{"formula": "trirutile WV₂O₆", "xc": "r2SCAN+U", "density [g/cm³]": 6.61, "observed": "density = 6.64 g/cm³ (trirutile, powder, X-ray density)"}
{"formula": "melilite-type strontium magnesium disilicate", "xc": "LAK", "formation energy [eV per atom]": -3.25, "observed": "formation enthalpy = -921.74 kcal/mol (298 K)"}
{"formula": "ZnRhMn₂", "sg": "F4̄3m", "xc": "r2SCAN", "permittivity at 633 nm (ε1)": 3.3, "permittivity at 633 nm (ε2)": 22}
{"formula": "Mn3Co4Ru2Bi3", "sg": "Imm2", "xc": "MACE-MPA-0 (machine-learned potential)", "volume [Å³ per atom]": 15.2}
{"formula": "crystalline NbAlC2 on amorphous HfO2", "xc": "r2SCAN", "remark": "a learned potential made the glass; this method failed its lab check", "effective work function [eV]": 3.546}
{"formula": "amorphous C78H22 at 1.914 g/cm³", "xc": "r2SCAN+rVV10", "remark": "a learned potential made the glass; this method failed its lab check; its conductivities tend to be low", "Allen-Feldman thermal conductivity (600 K) [W/(m K)]": 1.96}
{"formula": "Cu₂MgSr₈", "sg": "C2/m", "xc": "r2SCAN", "nearest neighbours (Sr–Cu) [Å]": 3.28, "nearest neighbours (Sr–Mg) [Å]": 3.62}
{"formula": "CoIr2S5", "sg": "Pmn21", "xc": "r2SCAN+rVV10", "volume [Å³ per atom]": 16.7}